CsInS$_2$ (space group C2/c) by r2SCAN meta-GGA => ρ$_{calc}$ 4.00 g/cm3, ΔE vs. competing phases -70 meV atom⁻¹, energy of cohesion 3.45 eV/atom
Heusler Pd$_2$TiIn by r2SCAN meta-GGA => interband contribution to ε$_2$ at 0.5 eV 43, interband contribution to ε$_2$ at 0.75 eV 49, interband contribution to ε$_2$ at 1 eV 30, interband contribution to ε$_2$ at 1.25 eV 18, interband contribution to ε$_2$ at 1.5 eV 18, interband contribution to ε$_2$ at 2 eV 16
a-Fe-Hf-B-Co (13 at.% Hf, 10 at.% B and 10 at.% Co, balance Fe) by r2SCAN meta-GGA (remark: a learned potential made the glass) => harmonic specific heat at 500 K 0.354 J/g·K, harmonic specific heat at 600 K 0.358 J/g·K
LaCoRuO$_6$ (space group P312) by r2SCAN+U => logarithmic volume derivative of the magnetic moment 0.00, bulk modulus of elasticity 148 GPa
PuPt$_4$Ag (space group F$\bar{4}$3m) by r2SCAN meta-GGA => magnitude of the Pu spin magnetic moment with spin-orbit coupling 4.39 μ_B
MgCd4S5 (space group R3m), neutral S vacancy, site 3a at 0 0 0.15, S-rich by r2SCAN+rVV10 => formation energy before geometry optimization 3.73 eV, net magnetic moment change Δμ 0.0 μ_B
Na$_2$HgSe$_2$ (space group I4/mmm) by N12 (remark: without LO-TO splitting) => ω$_{max}$(Γ) 253 cm^-1
c-hafnium(IV) nitride by HSE06 hybrid DFT => heat of formation -1.65 eV/atom
La2N2S (space group C2/c) by r2SCAN + spin-orbit coupling (remark: The undoped crystal's own electrons and holes change the coefficient by 10 μV/K or more up to 10¹⁹ per cm³ at 900 K, and the second set's often at heavier doping and lower temperature too. Those values hang on the gap, and on giving electrons and holes the same relaxation time. r2SCAN usually makes a gap too narrow. HSE06 gives these bands a gap of 1.26 eV) => intrinsic carrier density at 600 K 6.4e+16 cm⁻³, intrinsic carrier density at 900 K 2.2e+18 cm⁻³
bismuth oxide iodate (space group Pca2$_1$), O$_{\mathrm{i}}$ center by r2SCAN+rVV10 with HSE06 band edges => (2+/+) thermodynamic transition level above the valence band edge 0.83 eV, (2+/+) thermodynamic transition level below the conduction band edge 2.71 eV, (+/0) thermodynamic transition level above the valence band edge 1.13 eV, (+/0) thermodynamic transition level below the conduction band edge 2.41 eV, (0/2−) thermodynamic transition level above the valence band edge 1.67 eV, (0/2−) thermodynamic transition level below the conduction band edge 1.88 eV
CaRhSn (space group P$\bar{6}$2m) by r2SCAN meta-GGA => spectral reflectance R(λ) at 450 nm 53 %, spectral reflectance R(λ) at 550 nm 56 %, spectral reflectance R(λ) at 633 nm 63 %, spectral reflectance R(λ) at 650 nm 63 %
VPd$_9$Sn$_2$ (space group P4/mmm) by r2SCAN meta-GGA => mean atomic volume 15.5 A^3/atom